DFT results

Q: What does r2SCAN+rVV10 give for KInP (C2/m)?
A: The elastic stiffness C46 is 0.5 GPa.

Q: What does r2SCAN+rVV10 give for CeCsFS2 (P21/m)?
A: The elastic stiffness C11 is 34.0 GPa, the elastic stiffness C12 is 20.8 GPa, the elastic stiffness C13 is 21.7 GPa, the elastic stiffness C22 is 76.7 GPa, the elastic stiffness C23 is 19.9 GPa and the elastic stiffness C33 is 30.5 GPa.

Q: What does r2SCAN+rVV10 give for C10H15Br2N3Zn (P-1)?
A: The elastic stiffness C11 is 24.8 GPa, the elastic stiffness C12 is 6.4 GPa, the elastic stiffness C13 is 6.9 GPa, the elastic stiffness C22 is 15.1 GPa, the elastic stiffness C23 is 7.5 GPa and the elastic stiffness C33 is 18.0 GPa.

Task: estimate the DFT (r2SCAN) result for MoO3 (P-1).
Answer: elastic stiffness C24 11.4 GPa, elastic stiffness C25 16.0 GPa, elastic stiffness C26 13.9 GPa, elastic stiffness C34 6.5 GPa, elastic stiffness C35 9.3 GPa and elastic stiffness C36 20.1 GPa

Q: What does DFT (r2SCAN) give for AgGeIrO6 (C2/c)?
A: The elastic stiffness C46 is 10.6 GPa.

Q: What does DFT (r2SCAN) give for LaNbSi (P4/nmm)?
A: The elastic stiffness C11 is 120 GPa, the elastic stiffness C12 is 91.4 GPa, the elastic stiffness C13 is 34.8 GPa, the elastic stiffness C33 is 92.6 GPa, the elastic stiffness C44 is 40.7 GPa and the elastic stiffness C66 is 56.2 GPa.

Q: What does r2SCAN+U give for Co2O24P6TeTi3 (R3)?
A: The elastic stiffness C15 is 3.2 GPa.

Q: What does DFT (r2SCAN) give for CaMg3Ga2 (Immm)?
A: The elastic stiffness C11 is 98.2 GPa, the elastic stiffness C12 is 30.2 GPa, the elastic stiffness C13 is 15.7 GPa, the elastic stiffness C22 is 82.9 GPa, the elastic stiffness C23 is 17.8 GPa and the elastic stiffness C33 is 98.8 GPa.

Q: What does r2SCAN+U give for C2CdMnO6 (R-3)?
A: The elastic stiffness C15 is -2.8 GPa.

Task: estimate the DFT (r2SCAN) result for Cu2PdAsSe4 (I-4).
Answer: elastic stiffness C16 3.3 GPa

Q: What does DFT (r2SCAN) give for HfO6Ti2 (C2/m)?
A: The elastic stiffness C44 is 111 GPa, the elastic stiffness C55 is 96.0 GPa, the elastic stiffness C66 is 54.8 GPa, the elastic stiffness C15 is 3.7 GPa, the elastic stiffness C25 is -2.2 GPa and the elastic stiffness C35 is -67.6 GPa.

Task: estimate the DFT (r2SCAN) result for K2Ru(SO4)2·6H2O (P21/c).
Answer: elastic stiffness C11 41.4 GPa, elastic stiffness C12 22.7 GPa, elastic stiffness C13 22.2 GPa, elastic stiffness C22 46.1 GPa, elastic stiffness C23 19.4 GPa and elastic stiffness C33 48.8 GPa

Q: What does DFT (r2SCAN) give for O8Sn3Zn2 (C2/m)?
A: The elastic stiffness C11 is 152 GPa, the elastic stiffness C12 is 101 GPa, the elastic stiffness C13 is 99.1 GPa, the elastic stiffness C22 is 309 GPa, the elastic stiffness C23 is 104 GPa and the elastic stiffness C33 is 262 GPa.

Q: What does DFT (r2SCAN) give for MgPd9V2 (P4/mmm)?
A: The elastic stiffness C11 is 217 GPa, the elastic stiffness C12 is 149 GPa, the elastic stiffness C13 is 140 GPa, the elastic stiffness C33 is 214 GPa, the elastic stiffness C44 is 95.4 GPa and the elastic stiffness C66 is 106 GPa.

Q: What does DFT (r2SCAN) give for MgMnZn6 (Pmm2)?
A: The elastic stiffness C11 is 173 GPa, the elastic stiffness C12 is 50.6 GPa, the elastic stiffness C13 is 63.3 GPa, the elastic stiffness C22 is 124 GPa, the elastic stiffness C23 is 60.0 GPa and the elastic stiffness C33 is 93.5 GPa.

Task: estimate the DFT (r2SCAN) result for La2Pd3Sb (P63/mmc).
Answer: elastic stiffness C11 144 GPa, elastic stiffness C12 122 GPa, elastic stiffness C13 47.0 GPa, elastic stiffness C33 108 GPa and elastic stiffness C44 23.6 GPa

Q: What does DFT (r2SCAN) give for Al6B5F3O15 (P63/m)?
A: The elastic stiffness C11 is 319 GPa, the elastic stiffness C12 is 102 GPa, the elastic stiffness C13 is 67.6 GPa, the elastic stiffness C33 is 360 GPa and the elastic stiffness C44 is 86.9 GPa.

Q: What does r2SCAN+U give for H2Na2Ni3O10P2 (C2/m)?
A: The elastic stiffness C11 is 173 GPa, the elastic stiffness C12 is 47.7 GPa, the elastic stiffness C13 is 60.1 GPa, the elastic stiffness C22 is 177 GPa, the elastic stiffness C23 is 63.1 GPa and the elastic stiffness C33 is 180 GPa.

Q: What does DFT (r2SCAN) give for CaRh4In8 (I4/mmm)?
A: The elastic stiffness C11 is 188 GPa, the elastic stiffness C12 is 81.0 GPa, the elastic stiffness C13 is 65.3 GPa, the elastic stiffness C33 is 184 GPa, the elastic stiffness C44 is 40.5 GPa and the elastic stiffness C66 is 38.7 GPa.

Q: What does DFT (r2SCAN) give for BiNb5 (Cmmm)?
A: The elastic stiffness C44 is 65.1 GPa, the elastic stiffness C55 is 67.5 GPa and the elastic stiffness C66 is 6.1 GPa.

Q: What does DFT (r2SCAN) give for BeSO4 (I-4)?
A: The elastic stiffness C16 is -3.6 GPa.

Q: What does r2SCAN+rVV10 give for In2Sc3Te6 (C2/m)?
A: The elastic stiffness C46 is 8.7 GPa.

Q: What does r2SCAN+U give for CoGa(BO3)2 (R-3)?
A: The elastic stiffness C11 is 506 GPa, the elastic stiffness C12 is 151 GPa, the elastic stiffness C13 is 120 GPa, the elastic stiffness C33 is 312 GPa, the elastic stiffness C44 is 113 GPa and the elastic stiffness C14 is 32.8 GPa.

Q: What does DFT (r2SCAN) give for In6O9PtSi2 (Fm-3m)?
A: The elastic stiffness C11 is 201 GPa, the elastic stiffness C12 is 121 GPa and the elastic stiffness C44 is 82.9 GPa.

Task: estimate the DFT (r2SCAN) result for Pt5Zr (Cmmm).
Answer: elastic stiffness C44 90.3 GPa, elastic stiffness C55 117 GPa and elastic stiffness C66 110 GPa

Task: estimate the r2SCAN+rVV10 result for Ba2Rh2SiSn (P4mm).
Answer: elastic stiffness C11 88.9 GPa, elastic stiffness C12 32.3 GPa, elastic stiffness C13 15.7 GPa, elastic stiffness C33 26.8 GPa, elastic stiffness C44 10.3 GPa and elastic stiffness C66 50.4 GPa

Q: What does DFT (r2SCAN) give for MgAu3In (Cm)?
A: The elastic stiffness C46 is -9.1 GPa.

Task: estimate the DFT (r2SCAN) result for La2OS2 (P21/c).
Answer: elastic stiffness C44 38.8 GPa, elastic stiffness C55 28.9 GPa, elastic stiffness C66 45.2 GPa, elastic stiffness C15 -4.7 GPa, elastic stiffness C25 0.7 GPa and elastic stiffness C35 -1.3 GPa

Q: What does r2SCAN+U give for MnO12S3Ti (R3c)?
A: The elastic stiffness C11 is 77.1 GPa, the elastic stiffness C12 is 23.8 GPa, the elastic stiffness C13 is 68.9 GPa, the elastic stiffness C33 is 148 GPa, the elastic stiffness C44 is 57.9 GPa and the elastic stiffness C14 is -16.5 GPa.

Task: estimate the DFT (r2SCAN) result for Ba2Ca2Mg (I4/mmm).
Answer: elastic stiffness C11 23.3 GPa, elastic stiffness C12 8.3 GPa, elastic stiffness C13 12.7 GPa, elastic stiffness C33 18.5 GPa, elastic stiffness C44 14.9 GPa and elastic stiffness C66 13.0 GPa

Task: estimate the r2SCAN+rVV10 result for AsGe2Te6 (C2/c).
Answer: elastic stiffness C11 69.8 GPa, elastic stiffness C12 29.2 GPa, elastic stiffness C13 30.9 GPa, elastic stiffness C22 49.8 GPa, elastic stiffness C23 18.6 GPa and elastic stiffness C33 55.9 GPa

Q: What does DFT (r2SCAN) give for H5K3Pd (P4/mbm)?
A: The elastic stiffness C11 is 30.2 GPa, the elastic stiffness C12 is 10.7 GPa, the elastic stiffness C13 is 12.2 GPa, the elastic stiffness C33 is 40.0 GPa, the elastic stiffness C44 is 8.2 GPa and the elastic stiffness C66 is 14.6 GPa.